Calculated properties

According to PBEsol+SOC, intermetallic RhAuZn2 (P4/mmm) has a Drude plasma frequency of 4.5 eV, an rms Fermi velocity of 0.77 ×10⁶ m/s, a total density of states at EF (spin up + spin down) of 0.19 per eV per atom, an electron-phonon interaction constant λel-ph of 0.15, a transport e-ph coupling strength (λtr) of 0.15 and a phonon energy at which the cumulative transport electron-phonon coupling reaches half its total of 12 meV.
At the DFT (r2SCAN) level, intermetallic FeGaAl (Pmmm) shows a ħω_p (intraband, unscreened) of 1.87 eV, a smallest principal Drude plasma energy ħω_p of 1.30 eV, a lowest plasmon energy of 15.72 eV, a solar-weighted absorptance of an optically thick sample of 50 %, a daylight transmittance of a 10 nm film of 31 % and a width of the photon-energy range with hyperbolic dispersion of 0.00 eV.
According to r2SCAN+rVV10, the 237Np Mössbauer spectrum of Ba2Cu2NpSe5 (C2/m) has a Np isomer shift relative to NpAl2 of 6 mm/s.
At the r2SCAN+rVV10 level, the (110) surface of GeSiC2 (P-4m2) shows an E_surf of 2.90 J/m^2.